According to r²SCAN, AgCuSeO4 in I-4 has a cell volume V of 198.5 Å³ and a number of atoms in the cell of 14.

At the PET-OMat-S (machine-learned potential) level, ZrPt in Pmma shows a unit cell volume (4 atoms) of 73.70 Å³.

According to r2SCAN+D3(BJ), TiPt3S3Se5 in Cm has a volume of the conventional unit cell of 496.5 Å³ and a number of atoms in the cell of 24.

According to PBEsol, RhSbO4 in Cmmm has a unit cell volume (Z = 2) of 133.8 Å³ and a volume per atom of 11.15 Å³.

According to HSE06, Cs2PbI4 in C2/m has a volume of the unit cell of 697.6 Å³ and a number of formula units Z of 2.

According to r²SCAN, Th2CoSi2 in C2/m has a unit cell volume (Z = 4) of 424.2 Å³.

At the r2SCAN+rVV10 level, Pb2ThO4 in I4/mmm shows a unit cell volume of 245.7 Å³ and a number of atoms in the cell of 14.

According to PBEsol, TiMoMn4 in F-43m has a volume of the conventional unit cell (Z = 4) of 289.2 Å³.

According to LDA, ordered ZrSe0.5Te1.5 in P3m1 has a cell volume V of 162.0 Å³ and a number of atoms in the cell of 6.

At the r²SCAN level, Sc6Mg2B8F in P3m1 shows a unit-cell volume (17 atoms) of 220.5 Å³.

According to PET-OMAD-S (machine-learned potential), RbKPdC2 in P3m1 has a cell volume V (Z = 1) of 123.4 Å³.

At the r²SCAN level, Mn2RhPb3 in Cmmm shows a unit cell volume (Z = 2) of 266.0 Å³ and a volume per atom of 22.17 Å³.

At the PBEsol level, AuSn8Sb in C222 shows a unit cell volume (20 atoms) of 530.7 Å³ and a volume per atom of 26.54 Å³.

According to PBEsol, Cs2TeCl4Br2 in I4/mmm has a cell volume (18 atoms) of 595.2 Å³ and a volume per atom of 33.07 Å³.

According to PBEsol, dipotassium sulfide in Fm-3m has a cell volume V (12 atoms) of 390.8 Å³.

At the PET-OMat-S (machine-learned potential) level, MgYCu2 in Fm-3m shows a unit cell volume of 293.0 Å³ and a number of atoms in the cell of 16.

According to r²SCAN, Co3Al2Si in P4/mmm has a cell volume (Z = 1) of 66.19 Å³ and a volume per atom of 11.03 Å³.

According to PET-OMat-S+D3(BJ) (machine-learned potential), ordered Sc0.75In0.125Ga0.125N in R3m has a cell volume V (hexagonal axes) of 537.7 Å³, a number of atoms in the cell of 48 and a volume per atom of 11.20 Å³.

According to PET-OMAD-S (machine-learned potential), Nb2SiC in P63/mmc has a unit cell volume of 109.7 Å³ and a number of atoms in the cell of 8.

At the GFN1-xTB (tight binding) level, NbPt2S5Se in P3m1 (remark: doubtful: it relaxed to a cell whose proportions differ from the given one's by over 8%) shows a unit-cell volume (Z = 1) of 148.9 Å³.

According to r²SCAN, Zr6Mn2Au in Immm has a unit cell volume of 740.2 Å³ and a number of atoms in the cell of 36.

At the r²SCAN level, CaSnF6 in R-3 shows a unit cell volume (hexagonal axes) of 410.6 Å³, a number of atoms in the cell of 24 and a volume per atom of 17.11 Å³.

According to GFN1-xTB (tight binding), β-Sn in I41/amd has a unit cell volume (4 atoms) of 88.95 Å³.

At the MACE-MPA-0 (machine-learned potential) level, Zn2AlPN4 in I-4 shows a unit cell volume (16 atoms) of 170.8 Å³.